luzonite Ga3AlAs4, Al 2p3/2; HSE06 hybrid DFT; EB measured from E_VBM: 72.82 eV
TmAgSe2 in P212121, Se 3d5/2 core level; HSE06 hybrid DFT; EB measured from E_VBM: 52.71 eV
Ge(SeO3)2 in P2_1/c, monoclinic, Ge 3d, reference: germanium, in space group 227; r2SCAN meta-GGA; EB measured from E_VBM: 29.01 eV; core-level binding energy shift: -0.35 eV; core-level shift in the initial-state approximation: -1.36 eV; final-state contribution to the CLS: 1.02 eV